First-principles data

crystal  symmetry  method  result
Pt<sub>5</sub>ZnP  No. 123  r2SCAN  plasma frequency 4.31 eV; rms Fermi velocity 5.13 ×10⁵ m/s; resistivity times mean free path 15.0 ×10⁻¹⁶ Ω m²; lowest plasma frequency 4.24 eV; highest plasma frequency 4.35 eV; resistivity times mean free path along best axis 14.8 ×10⁻¹⁶ Ω m²
AuSn<sub>3</sub>Se<sub>2</sub>  No. 139  r²SCAN+rVV10  plasma frequency 5.63 eV; rms Fermi velocity 10.6 ×10⁵ m/s; resistivity times mean free path 17.2 ×10⁻¹⁶ Ω m²; lowest plasma frequency 5.50 eV; highest plasma frequency 5.88 eV; resistivity times mean free path along best axis 15.6 ×10⁻¹⁶ Ω m²
BaRu2BP  I4mm  r2SCAN  plasma frequency 2.69 eV; rms Fermi velocity 5.19 ×10⁵ m/s; resistivity times mean free path 35.7 ×10⁻¹⁶ Ω m²; lowest plasma frequency 2.08 eV; highest plasma frequency 2.95 eV; resistivity times mean free path along best axis 29.8 ×10⁻¹⁶ Ω m²
Ti<sub>12</sub>CoIn<sub>3</sub>  No. 123  r2SCAN  plasma frequency 2.01 eV; rms Fermi velocity 1.90 ×10⁵ m/s; resistivity times mean free path 25.7 ×10⁻¹⁶ Ω m²; lowest plasma frequency 1.89 eV; highest plasma frequency 2.07 eV; resistivity times mean free path along best axis 24.3 ×10⁻¹⁶ Ω m²
Ti<sub>4</sub>Rh<sub>2</sub>In<sub>5</sub>  No. 10  r2SCAN  plasma frequency 2.24 eV; rms Fermi velocity 3.16 ×10⁵ m/s; resistivity times mean free path 33.1 ×10⁻¹⁶ Ω m²; lowest plasma frequency 1.56 eV; highest plasma frequency 2.74 eV; resistivity times mean free path along best axis 23.1 ×10⁻¹⁶ Ω m²
HfZrCSb  No. 187  r2SCAN  plasma frequency 4.77 eV; rms Fermi velocity 5.84 ×10⁵ m/s; resistivity times mean free path 13.1 ×10⁻¹⁶ Ω m²; lowest plasma frequency 3.44 eV; highest plasma frequency 5.31 eV; resistivity times mean free path along best axis 10.6 ×10⁻¹⁶ Ω m²
Ba2ZnTcO6  Fm-3m  r2SCAN  plasma frequency 1.15 eV; rms Fermi velocity 1.37 ×10⁵ m/s; resistivity times mean free path 59.0 ×10⁻¹⁶ Ω m²; spin polarisation of current 100 %
SrNi<sub>4</sub>As<sub>2</sub>  No. 166  r2SCAN  plasma frequency 3.79 eV; rms Fermi velocity 3.86 ×10⁵ m/s; resistivity times mean free path 14.3 ×10⁻¹⁶ Ω m²; lowest plasma frequency 1.13 eV; highest plasma frequency 4.58 eV; resistivity times mean free path along best axis 10.1 ×10⁻¹⁶ Ω m²
Ba<sub>2</sub>PdAu<sub>3</sub>Ge<sub>4</sub>  No. 115  r2SCAN  plasma frequency 4.56 eV; rms Fermi velocity 6.01 ×10⁵ m/s; resistivity times mean free path 15.2 ×10⁻¹⁶ Ω m²; lowest plasma frequency 2.87 eV; highest plasma frequency 5.21 eV; resistivity times mean free path along best axis 11.6 ×10⁻¹⁶ Ω m²
Mn2FeNi  P4mm  r2SCAN  plasma frequency 3.06 eV; rms Fermi velocity 3.46 ×10⁵ m/s; resistivity times mean free path 21.8 ×10⁻¹⁶ Ω m²; lowest plasma frequency 1.36 eV; highest plasma frequency 3.63 eV; resistivity times mean free path along best axis 16.7 ×10⁻¹⁶ Ω m²
SrAg<sub>9</sub>Zn<sub>2</sub>  No. 141  r2SCAN  plasma frequency 4.41 eV; rms Fermi velocity 7.38 ×10⁵ m/s; resistivity times mean free path 20.2 ×10⁻¹⁶ Ω m²; lowest plasma frequency 4.16 eV; highest plasma frequency 4.88 eV; resistivity times mean free path along best axis 17.3 ×10⁻¹⁶ Ω m²
Ba<sub>2</sub>InRhO<sub>6</sub>  No. 225  r2SCAN  plasma frequency 1.10 eV; rms Fermi velocity 1.40 ×10⁵ m/s; resistivity times mean free path 65.3 ×10⁻¹⁶ Ω m²; spin polarisation of current -100 %
AuInGa  No. 129  r2SCAN  plasma frequency 7.23 eV; rms Fermi velocity 12.2 ×10⁵ m/s; resistivity times mean free path 11.8 ×10⁻¹⁶ Ω m²; lowest plasma frequency 7.10 eV; highest plasma frequency 7.30 eV; resistivity times mean free path along best axis 11.7 ×10⁻¹⁶ Ω m²
VFe4Zn  F-43m  r2SCAN  plasma frequency 3.66 eV; rms Fermi velocity 4.44 ×10⁵ m/s; resistivity times mean free path 17.9 ×10⁻¹⁶ Ω m²; spin polarisation of current 58 %
MgAg6Zn2  C2/c  r2SCAN  plasma frequency 7.14 eV; rms Fermi velocity 11.4 ×10⁵ m/s; resistivity times mean free path 11.5 ×10⁻¹⁶ Ω m²; lowest plasma frequency 6.65 eV; highest plasma frequency 7.59 eV; resistivity times mean free path along best axis 10.3 ×10⁻¹⁶ Ω m²
Y2ZnInAl  P21/m  r2SCAN  plasma frequency 2.68 eV; rms Fermi velocity 3.47 ×10⁵ m/s; resistivity times mean free path 25.6 ×10⁻¹⁶ Ω m²; lowest plasma frequency 2.13 eV; highest plasma frequency 2.94 eV; resistivity times mean free path along best axis 21.0 ×10⁻¹⁶ Ω m²